{"formula": "AlC2P", "sg": "Pmc2_1, #26", "case": "temperature: 300, grain: 20", "xc": "Boltzmann equation in r²SCAN", "mean lattice thermal conductivity at 300 K by the Boltzmann equation in r2SCAN [W/(m K)]": 265.75, "lattice thermal conductivity in its worst direction at 300 K by the Boltzmann equation in r2SCAN [W/(m K)]": 229.31, "ratio of the best direction's lattice thermal conductivity to the worst's at 300 K by the Boltzmann equation in r2SCAN": 1.36, "mean width of the phonons, as a share of their frequency, at 300 K by the Boltzmann equation in r2SCAN [%]": 0.20, "share of the lattice thermal conductivity that is tunnelling between modes at 300 K by the Boltzmann equation in r2SCAN [%]": 0.00, "mean lattice thermal conductivity in r2SCAN at 300 K in grains of 20 nm [W/(m K)]": 24.4}